Computed values

* cubic Rb3YF6 in Fm-3m: r²SCAN average Bader charge of Rb 0.92 e, average Bader charge of Y 2.35 e, average Bader charge of F -0.85 e
* cubic TaNbMoMn in F-43m: r²SCAN average Bader charge of Ta 0.53 e, average Bader charge of Nb 0.71 e, average Bader charge of Mo -0.72 e, average Bader charge of Mn -0.52 e
* orthorhombic VCoB in Cmcm: r²SCAN average Bader charge of V 1.21 e, average Bader charge of Co -0.28 e, average Bader charge of B -0.93 e
* tetragonal Nb2MoSn in P42/mmc: r²SCAN average Bader charge of Nb 0.46 e, average Bader charge of Mo -0.17 e, average Bader charge of Sn -0.74 e
* TiMo5Si2 in P-4m2: r²SCAN average Bader charge of Ti 1.25 e, average Bader charge of Mo 0.06 e, average Bader charge of Si -0.78 e
* orthorhombic BaLaAg2 in Pmn21: r²SCAN average Bader charge of Ba 1.08 e, average Bader charge of La 1.29 e, average Bader charge of Ag -1.18 e
* Sr3Ir2Ga9 in Immm: r²SCAN average Bader charge of Sr 1.35 e, average Bader charge of Ir -1.35 e, average Bader charge of Ga -0.15 e
* monoclinic Rb2PbCl4F2 in C2/m: r2SCAN+rVV10 average Bader charge of Rb 0.89 e, average Bader charge of Pb 2.02 e, average Bader charge of Cl -0.59 e, average Bader charge of F -0.72 e